Within MACE-MPA-0 (machine-learned potential), InGa2AlP2As2 (Cm) is found to have a max. Γ phonon freq. (computed cell) of 402.4 cm-1 and a ΔH_mix relative to In3AlP2As2 (Cm) and Ga3AlP2As2 (Cm) of 17.62 meV atom⁻¹.

CdZn3Te2Se2 (Amm2) was studied in DFT (LDA), where its max. Γ phonon freq. (computed cell) equals 202.5 cm-1.

Within MACE-MPA-0 (machine-learned potential), MgY2InO (P4/mmm) is found to have a max. Γ phonon freq. (computed cell) of 376.0 cm-1.

BiSb5WO12 (P1) was studied in DFT-r2SCAN, where its max. Γ phonon freq. (computed cell) equals 870.3 cm-1 and its ΔH_mix relative to Bi6WO12 (R-3) and Sb6WO12 (R-3) equals -0.927 meV atom⁻¹.

Within DFT-r2SCAN, SnSi4O9 (C2) is found to have a max. Γ phonon freq. (computed cell) of 1105 cm-1.

Cs2InBr4Cl (I4mm) was studied in DFT-PBEsol, where its max. Γ phonon freq. (computed cell) equals 300.4 cm-1 and its ΔH_mix relative to Cs2InCl5 (I4mm) and Cs2InBr5 (I4mm) equals 1.101 meV atom⁻¹.

BaPb3SbSe2Br (Immm) was studied in DFT-PBEsol, where its max. Γ phonon freq. (computed cell) equals 160.7 cm-1.

Ga2Te2Se (Cm) was studied in r2SCAN+D3(BJ), where its max. Γ phonon freq. (computed cell) equals 264.6 cm-1.

lanthanum lutetium oxide (P-6m2) was studied in DFT-r2SCAN, where its max. Γ phonon freq. (computed cell) equals 632.7 cm-1.

Cu3Au3As2 (Fmmm) was studied in PET-MAD-S 1.6 (machine-learned potential), where its max. Γ phonon freq. (computed cell) equals 334.9 cm-1.

Within DFT-PBEsol, rock-salt gallium nitride is found to have a max. Γ phonon freq. (computed cell) of 241.9 cm-1.

Within DFT-r2SCAN, MgMn2O3 (C2/m) is found to have a max. Γ phonon freq. (computed cell) of 520.5 cm-1 and a largest local magnetic moment (spin contribution) of 4.317 Bohr magnetons.

Within DFT-r2SCAN, Mo4AsP7 (P3m1) is found to have a max. Γ phonon freq. (computed cell) of 528.9 cm-1 and a ΔH_mix relative to MoAs2 (P-6m2) and MoP2 (P-6m2) of 8.150 meV atom⁻¹.

MgZnCl4 (I-4) was studied in DFT-r2SCAN, where its max. Γ phonon freq. (computed cell) equals 372.7 cm-1.

Sc2Rh2TeS (P-4m2) was studied in DFT-r2SCAN, where its max. Γ phonon freq. (computed cell) equals 284.0 cm-1 and its ΔH_mix relative to ScRhTe (F-43m) and ScRhS (F-43m) equals 49.15 meV atom⁻¹.

Within SevenNet-0 (machine-learned potential), vanadium (Pm-3n) is found to have a max. Γ phonon freq. (computed cell) of 226.5 cm-1.

Al4TeSe2S (Pm) was studied in PET-MAD-S 1.6+D3(BJ) (machine-learned potential), where its max. Γ phonon freq. (computed cell) equals 442.3 cm-1.

MnPtF6 (R-3) (+3% uniaxial strain along [11-20], other dimensions held) was studied in PET-OMat-S (machine-learned potential), where its max. Γ phonon freq. (computed cell) equals 605.1 cm-1, its strain energy equals 1.778 meV atom⁻¹ and its applied uniaxial stress (σ > 0 for tension) equals 1.232 GPa.